Calculated properties

According to rVV10, LiO2Cl (Cmcm, No. 63) (3 GPa) has a lowest optical phonon at the zone centre (negative if imaginary) of 58.73 cm⁻¹.

At the rVV10 level, BiRhI6 (C2) shows a lowest optical phonon at the zone centre (negative if imaginary) of 19.75 cm⁻¹.

At the r2SCAN meta-GGA level, BaSeBr (Immm) (on the lattice of BaSeI) shows a lowest optical phonon at the zone centre (negative if imaginary) of 30.26 cm⁻¹, a mean electronic relative permittivity of 3.269 and a long-wavelength refractive index (mean over directions) of 1.808.

According to DFT (PBEsol), Ti2CoPb (F-43m) has a lowest optical phonon at the zone centre (negative if imaginary) of 153.6 cm⁻¹.

According to DFT (PBEsol), Y2ZnAl (Imm2, No. 44) has a lowest optical phonon at the zone centre (negative if imaginary) of 88.92 cm⁻¹.

According to DFT (PBEsol), Ta5V (P4/mmm, No. 123) ([110] axis strained uniaxially by -3%) has a lowest optical phonon at the zone centre (negative if imaginary) of 54.21 cm⁻¹.

According to DFT (PBEsol), Ag3Si2 (R-3m, No. 166) has a lowest optical phonon at the zone centre (negative if imaginary) of 53.64 cm⁻¹.

At the DFT (PBEsol) level, ordered Ga0.2Al0.8N (I4/m, No. 87) ([001] axis strained uniaxially by +1%) shows a lowest optical phonon at the zone centre (negative if imaginary) of 240.9 cm⁻¹, a mean lattice thermal conductivity at 300 K of 26.21 W/(m K), a lattice thermal conductivity across the c axis at 300 K of 26.89 W/(m K), a lattice thermal conductivity along the c axis at 300 K of 24.86 W/(m K) and a mean lattice thermal conductivity at 300 K with a single isotope of each element of 26.36 W/(m K).

According to r2SCAN meta-GGA, Sr4GeTeI2 (P2/m, No. 10) ([100] axis strained uniaxially by +1.5%) has a lowest optical phonon at the zone centre (negative if imaginary) of 29.77 cm⁻¹.

At the DFT (PBEsol) level, Zn2GeO4 (I-42m, No. 121) shows a lowest optical phonon at the zone centre (negative if imaginary) of 133.8 cm⁻¹, a mean lattice thermal conductivity at 300 K of 16.49 W/(m K), a lattice thermal conductivity across the c axis at 300 K of 13.25 W/(m K), a lattice thermal conductivity along the c axis at 300 K of 22.96 W/(m K) and a mean lattice thermal conductivity at 300 K with a single isotope of each element of 17.20 W/(m K).

At the DFT (PBEsol) level, Zn3HgW2O8 (P1) (+2.4% uniaxial strain along [001]) shows a lowest optical phonon at the zone centre (negative if imaginary) of 30.95 cm⁻¹, a mean electronic relative permittivity of 6.984 and a long-wavelength refractive index (mean over directions) of 2.643.

At the PET-OMAD-S (machine-learned potential) level, hydrophilite (CaCl2) shows a lowest optical phonon at the zone centre (negative if imaginary) of 47.43 cm⁻¹.

According to DFT (PBEsol), Li7TaO6 (R3, No. 146) ([0001] axis strained uniaxially by -2.4%) has a lowest optical phonon at the zone centre (negative if imaginary) of 176.3 cm⁻¹, a mean electronic relative permittivity of 3.484, a long-wavelength refractive index (mean over directions) of 1.867 and a birefringence (extraordinary less ordinary index) of 0.023.

According to DFT (PBEsol), K2HgSiS4 (I-42m) has a lowest optical phonon at the zone centre (negative if imaginary) of 36.58 cm⁻¹, a mean electronic relative permittivity of 4.856 and a long-wavelength refractive index (mean over directions) of 2.204.

At the BEEF-vdW level, stannite Cu2CdGeSe4 (I-42m) (+1.6% uniaxial strain along [100]) shows a lowest optical phonon at the zone centre (negative if imaginary) of 43.80 cm⁻¹.

At the GAM level, Al2NP (P3m1, No. 156) (+1.6% biaxial strain parallel to (11-20)) shows a lowest optical phonon at the zone centre (negative if imaginary) of 162.4 cm⁻¹.

At the r2SCAN meta-GGA level, SrZnSi (P63/mmc) shows a lowest optical phonon at the zone centre (negative if imaginary) of 89.04 cm⁻¹.

At the SevenNet-0 (machine-learned potential) level, VRuCoSi3 (R3m, No. 160) (-2% biaxial strain parallel to (0001)) shows a lowest optical phonon at the zone centre (negative if imaginary) of 89.59 cm⁻¹.

At the CHGNet 0.3.0 (machine-learned potential) level, NaFeO3 (R-3c, No. 167) (lattice parameters set to NaRuO3 values) shows a lowest optical phonon at the zone centre (negative if imaginary) of 29.79 cm⁻¹.

According to r2SCAN meta-GGA, tetragonal BaWO4 (+1% biaxial strain parallel to (001)) has a lowest optical phonon at the zone centre (negative if imaginary) of 64.33 cm⁻¹, a mean electronic relative permittivity of 3.251, a long-wavelength refractive index (mean over directions) of 1.803 and a birefringence (extraordinary less ordinary index) of -0.001. In experiments on unstrained BaWO4 (tetragonal, I41/a), the refractive index is 1.84 (at 1064 nm).

At the r2SCAN meta-GGA level, SrCaIn4O8 (F-43m, No. 216) shows a lowest optical phonon at the zone centre (negative if imaginary) of 95.27 cm⁻¹, a mean electronic relative permittivity of 3.754, a long-wavelength refractive index (mean over directions) of 1.938 and a birefringence (extraordinary less ordinary index) of 0.000.

At the HSE06 hybrid DFT level, Au4In7Sb (P-43m, No. 215) shows a lowest optical phonon at the zone centre (negative if imaginary) of 50.11 cm⁻¹.

According to r2SCAN meta-GGA, AuAgIn4 (P4/mmm, No. 123) has a lowest optical phonon at the zone centre (negative if imaginary) of 52.44 cm⁻¹.

At the MACE-MPA-0 (machine-learned potential) level, MgPt2Al (P4/mmm, No. 123) shows a lowest optical phonon at the zone centre (negative if imaginary) of 64.11 cm⁻¹.